DFT results

| Compound | Space group | Method | Result |
|---|---|---|---|
| ordered Ba0.5Ca0.5O2 | P-1 | DFT-r2SCAN | C11 122 GPa; C12 58.7 GPa; C13 61.6 GPa; C22 124 GPa; C23 53.8 GPa; C33 148 GPa |
| CaO12Ti4Y3 | P1 | r2SCAN+U | C24 9.7 GPa; C25 -3.9 GPa; C26 4.6 GPa; C34 7.9 GPa; C35 7.8 GPa; C36 -4.5 GPa |
| CaNi5Al7 | Imm2 | DFT-r2SCAN | C11 260 GPa; C12 68.5 GPa; C13 57.5 GPa; C22 268 GPa; C23 57.5 GPa; C33 285 GPa |
| In2NiPt2ZnZr3 | Amm2 | DFT-r2SCAN | C44 72.2 GPa; C55 85.4 GPa; C66 77.6 GPa |
| Ti3P | P42/n | DFT-r2SCAN | C16 -2.3 GPa |
| K2Cu(C2O4)2·4H2O | P21/c | r2SCAN+rVV10 | C44 13.4 GPa; C55 11.5 GPa; C66 13.9 GPa; C15 -0.9 GPa; C25 4.3 GPa; C35 -1.9 GPa |
| TaFe4Pd | F-43m | DFT-r2SCAN | C11 295 GPa; C12 149 GPa; C44 120 GPa |
| BaAgIn6 | P4/mmm | DFT-r2SCAN | C11 65.3 GPa; C12 33.0 GPa; C13 32.1 GPa; C33 85.7 GPa; C44 21.2 GPa; C66 17.4 GPa |